First-principles data

[PBE] MgNd₂SiO₆ (P2₁/c): cell volume V (Z = 2) = 222.2 Å³
[PBE] VSrCsO₄ (P3): cell volume V (14 atoms) = 271.5 Å³
[PBEsol] BiInTi₄N₂ (P6̄m2): volume of the conventional unit cell = 117.3 Å³, number of formula units Z = 1
[PET-MAD-S 1.6 (machine-learned potential)] TaNb₂GeO₈ (Pmm2): volume of the conventional unit cell (Z = 1) = 129.2 Å³, volume per atom = 10.77 Å³
[r2SCAN] VNbO₅ (P4/n): volume of the unit cell = 184.4 Å³, number of formula units Z = 2
[r2SCAN] In₇Pt₃ (Im3̄m): volume of the unit cell = 859.2 Å³, number of formula units Z = 4, volume per atom = 21.48 Å³
[r2SCAN] NiBaPF (P4/nmm): conventional cell volume = 149.8 Å³, number of formula units Z = 2, volume per atom = 18.72 Å³
[MEAM (force field)] Co₄Fe (I4/mmm): cell volume V = 112.6 Å³, number of atoms in the cell = 10, volume per atom = 11.26 Å³
[AM05+U] AgCuGa2Se4 (I-42m): unit cell volume (Z = 2) = 368.9 Å³
[PET-OMat-S (machine-learned potential)] ordered Ta₀.₂₅Nb₀.₇₅Ir₂ (P1): unit cell volume (12 atoms) = 187.4 Å³, volume per atom = 15.62 Å³
[r2SCANh] Ti₂ZrZn₃N₆ (Cc): volume of the unit cell (Z = 4) = 586.1 Å³
[PBE] SnPb₄MgSe₄S₂ (P2/m): unit cell volume (Z = 1) = 326.4 Å³
[r2SCAN] AlPt₂Sc₂ (C2/m): unit cell volume = 363.4 Å³, number of atoms in the cell = 20
[r2SCAN] Ga₁₆Fe₃Y₄ (P4/mmm): unit-cell volume = 404.1 Å³, number of formula units Z = 1
[PBE] Sn₃CdPb₂Te₆ (P4/mmm): cell volume V = 400.5 Å³, number of formula units Z = 1
[r2SCAN+rVV10] TaC₁₀N₂H₁₀Cl₄ (C2/m): unit-cell volume (54 atoms) = 649.1 Å³
[HSE06] MnZnF4 (Pnc2) (remark: not the ground state): unit cell volume (12 atoms) = 147.9 Å³
[r2SCAN+rVV10] C₆H₆BClO₂ (P2₁/c): volume of the unit cell (Z = 4) = 697.0 Å³
[PBEsol] tetragonal GeS2 (I-42d): unit cell volume (Z = 4) = 281.0 Å³
[r2SCAN+rVV10] vacancy-ordered double perovskite Rb₂TeCl₆: cell volume V (36 atoms) = 1044 Å³
[PBEsol] GaAlAs2 (P3m1): cell volume V = 275.9 Å³, number of formula units Z = 3
[MACE-MPA-0 (machine-learned potential)] Y2Zr2Rh3 (R-3m): unit-cell volume (hexagonal axes, 21 atoms) = 450.8 Å³
[r2SCAN] CaAuIn2 (Cmcm): unit cell volume (Z = 4) = 378.1 Å³
[r2SCAN] Ga₄InSb₅ (I4̄): unit cell volume = 600.1 Å³, number of formula units Z = 2